Calculated properties

Within HSE06, with r2SCAN's spin-orbit correction, SiTeS [P21/c] is found to have a calculated band gap in the photodiode of 2.65 eV.
Zn4MgO5 [P3m1] was studied in HSE06, without spin-orbit coupling, where its calculated band gap in the photodiode equals 2.73 eV.